Computed values

compound; theory; remark; result
ZrNBr on HfS3; r2SCAN+rVV10 with HSE06 band edges; this method failed a lab check: barrier for holes; ΔEv (HfS₃ relative to ZrNBr) 0.408 eV
vertical SiH/Cu₂WS₄ heterostructure of monolayers; r2SCAN+rVV10 with HSE06 band edges; this method failed a lab check: barrier for holes; ΔEv (Cu₂WS₄ relative to SiH) -0.823 eV
vertical In2Se3-tet/arsenene heterostructure of monolayers; r2SCAN+rVV10 with HSE06 band edges; this method failed a lab check: barrier for holes; ΔEv (arsenene relative to In₂Se₃-tet) -0.215 eV
vertical YOI/PbBi₂Te₄ heterostructure of monolayers; r2SCAN+rVV10 with HSE06 band edges; this method failed a lab check: barrier for holes; ΔEv (PbBi₂Te₄ relative to YOI) 1.321 eV
vertical MoSi₂N₄/PtSSe heterostructure of monolayers; r2SCAN+rVV10 with HSE06 band edges; this method failed a lab check: barrier for holes; ΔEv (PtSSe relative to MoSi₂N₄) 0.006 eV
vertical ScOBr/PdSe₂ heterostructure of monolayers; r2SCAN+rVV10 with HSE06 band edges; this method failed a lab check: barrier for holes; ΔEv (PdSe₂ relative to ScOBr) 2.16 eV
vertical GaSe/WTe₂ heterostructure of monolayers; r2SCAN+rVV10 with HSE06 band edges; this method failed a lab check: barrier for holes; ΔEv (WTe₂ relative to GaSe) 1.612 eV
vertical Mo₀.₇₅W₀.₂₅Te₂/ZrNCl heterostructure of monolayers; r2SCAN+rVV10 with HSE06 band edges; this method failed a lab check: barrier for holes; ΔEv (ZrNCl relative to Mo₀.₇₅W₀.₂₅Te₂) -2.47 eV
Mg(OH)2 on Mo0.5W0.5S2; r2SCAN+rVV10 with HSE06 band edges; this method failed a lab check: barrier for holes; ΔEv (Mo₀.₅W₀.₅S₂ relative to Mg(OH)₂) -0.367 eV
vertical MoSe₂/PtSSe heterostructure of monolayers; r2SCAN+rVV10 with HSE06 band edges; this method failed a lab check: barrier for holes; ΔEv (PtSSe relative to MoSe₂) -0.354 eV